Simulation summary

crystal	space group	lab value	method	result
AgAs4Ge2In	I-4	-	r2SCAN+rVV10	density 5.64 g/cm^3; decomposition energy ΔEd (compound minus competing phases) 52 meV per atom; cohesive energy per atom 3.35 eV per atom; D(EF) 0.00 per eV per atom
irarsite (AsIrS)	P2_13	AsIrS (pyrite type, Pa-3): density = 10.23 g/cm³ (298 K, X-ray density)	r²SCAN	density 10.13 g/cm^3; decomposition energy ΔEd (compound minus competing phases) 6 meV per atom; cohesive energy per atom 5.01 eV per atom
CuFe2F8·2H2O	C2/c	-	r2SCAN+U	density 3.28 g/cm^3
FeHo6Sb2	P-62m	density = 9.019 g/cm³ (Fe2P type, X-ray density, powder XRD Rietveld)	r2SCAN+rVV10	density 9.10 g/cm^3